| Compound | Symmetry | Functional | Result |
|---|---|---|---|
| hcp argon | - | DFT-LDA | unit cell volume 58.59 Å³; number of atoms in the cell 2 |
| La5Rh2Ge | I4/mcm, tetragonal | DFT (r2SCAN) | unit cell volume (Z = 4) 875.5 Å³ |
| Sc4AlN5 | C2/m | DFT (PBE) | unit cell volume 219.4 Å³; number of formula units Z 2; volume per atom 10.97 Å³ |
| TaWAl | Fmm2, orthorhombic | DFT (r2SCAN) | unit cell volume 591.1 Å³; number of formula units Z 12; volume per atom 16.42 Å³ |
| Cd2STe | P-4m2 | WC | unit cell volume 117.5 Å³; number of atoms in the cell 4 |
| Ca2HfZrP4 | P2/m, monoclinic | DFT (PBEsol) | unit cell volume (8 atoms) 162.4 Å³; volume per atom 20.30 Å³ |
| HfTi2O6 | Pbcn | hybrid DFT (HSE06) | unit cell volume (Z = 4) 374.8 Å³ |
| HfSnGe3SiN8 | Pm, monoclinic | DFT (PBE) | unit cell volume (14 atoms) 191.7 Å³ |